Computed values

Ni2Si/Si(111) Schottky contact, with Ga segregation; r2SCAN with HSE06 band edges (remark: this method failed its lab check); electron barrier: 0.42 eV; hole barrier: 0.70 eV